Computed values

W2PN3 [Cm] | DFT-PBEsol | cell volume V (Z = 2) 130.6 Å³ | volume per atom 10.88 Å³
HfZrCo2Ni2Zn2 [P-4m2] | PET-OMat-S (machine-learned potential) | cell volume V 111.1 Å³ | number of atoms in the cell 8
rock-salt NaF [Fm-3m] | DFT-PBE | cell volume V (Z = 4) 103.6 Å³
Fe2O3 [R-3] | r2SCAN+U | cell volume V (hexagonal axes, 30 atoms) 319.8 Å³